First-principles data

compound  symmetry  system  functional  remark  result
polar orthorhombic HfO₂  Pca2₁, orthorhombic  H interstitial defect complexed with a vacancy on the O sublattice  DFT-HSE06  -  binding energy (positive if they attract) (Fermi level at the host's own trapped hole's level) -0.13 eV
monoclinic ZrO₂  P2₁/c, monoclinic  H interstitial defect complexed with a substitutional Si impurity at the Zr site  DFT-HSE06  a level of Si_Zr–H_i may be missing  binding energy (positive if they attract) (Si_Zr(0) + H_i(+1) → Si_Zr–H_i(+1)) 0.76 eV; binding energy (positive if they attract) (Si_Zr(0) + H_i(-1) → Si_Zr–H_i(-1)) 1.74 eV
HfZrO4  Pc  interstitial O next to interstitial O, an ordered alloy  DFT-HSE06  -  binding energy (positive if they attract) (O_i(0) + O_i(0) → O_i–O_i(0)) 0.15 eV